Calculated properties

Q: What does r²SCAN give for Ba3Zn8In3 [Immm]?
A: The permittivity at 633 nm (ε1) is -12 and the permittivity at 633 nm (ε2) is 21.

Q: What does r²SCAN give for Pd2NiGa [Fm-3m]?
A: The permittivity at 633 nm (ε1) is 1.4 and the permittivity at 633 nm (ε2) is 12.

Q: What does r²SCAN give for Pd3Bi2Sb2 [C2/m, No. 12]?
A: The permittivity at 633 nm (ε1) is -13 and the permittivity at 633 nm (ε2) is 23.

Q: What does r²SCAN give for Pt2InGe [Pbcm, No. 57]?
A: The permittivity at 633 nm (ε1) is -5.9 and the permittivity at 633 nm (ε2) is 11.

Task: estimate the r²SCAN result for Sr2ScPt4Ge3 [P-4m2, No. 115].
Answer: permittivity at 633 nm (ε1) -2.0 and permittivity at 633 nm (ε2) 9.7

Task: estimate the r²SCAN result for HfNbCAs [P6_3mc, No. 186].
Answer: permittivity at 633 nm (ε1) 0.42 and permittivity at 633 nm (ε2) 18

Task: estimate the r²SCAN result for Ni2IrPd [P4/mmm, No. 123].
Answer: permittivity at 633 nm (ε1) -25 and permittivity at 633 nm (ε2) 29

Task: estimate the r²SCAN result for Ti3SbN [C2/m, No. 12].
Answer: permittivity at 633 nm (ε1) 2.2 and permittivity at 633 nm (ε2) 23

Q: What does r²SCAN give for Sc6RuGa2 [P-62m, No. 189]?
A: The permittivity at 633 nm (ε1) is -1.1 and the permittivity at 633 nm (ε2) is 13.

Task: estimate the r²SCAN result for cubic rhenium(VI) oxide.
Answer: permittivity at 633 nm (ε1) -3.3 and permittivity at 633 nm (ε2) 0.52

Task: estimate the r²SCAN result for SrMgPt2Ga4 [Amm2].
Answer: permittivity at 633 nm (ε1) -8.0 and permittivity at 633 nm (ε2) 19

Q: What does r2SCAN+U give for CsCr3F9 [P6/mmm, No. 191]?
A: The permittivity at 633 nm (ε1) is 1.2 and the permittivity at 633 nm (ε2) is 0.12.